Simulation summary

- C$_{11}$H$_{17}$N$_{5}$O$_{5}$ in C2: r2SCAN+rVV10 volume of the conventional unit cell 1272 Å³, number of atoms in the cell 152
- CaO$_{4}$Te in Cmcm: DFT (PBEsol) unit cell volume (24 atoms) 363.7 Å³
- Ge12Si5 in Fd-3m: HSE06 hybrid DFT volume of the unit cell 3442 Å³, number of atoms in the cell 136
- Sc4Al3Ge in Pmm2: r2SCAN meta-GGA unit cell volume (8 atoms) 164.9 Å³